{"formula": "Y4HfN5", "sg": "No. 166", "xc": "r²SCAN", "unit cell volume (hexagonal axes) [Å³]": 835.8, "number of formula units Z": 6, "volume per atom [Å³]": 13.93}
{"formula": "Sc4SN3", "sg": "Pm-3m", "xc": "PBEsol", "unit cell volume [Å³]": 101.4, "number of formula units Z": 1, "volume per atom [Å³]": 12.67}
{"formula": "NbP", "sg": "I41md", "xc": "r²SCAN", "unit cell volume [Å³]": 127.8, "number of atoms in the cell": 8, "volume per atom [Å³]": 15.97}
{"formula": "NbTa4Mo4", "sg": "Imm2", "xc": "BEEF-vdW", "unit cell volume [Å³]": 307.5, "number of formula units Z": 2}